Simulation summary

Task: estimate the DFT-HSE06 result for Cl2F2FeTl2 (C2/m, No. 12).
Answer: magnitude of the largest Fe magnetic moment within atomic spheres 3.37 Bohr magnetons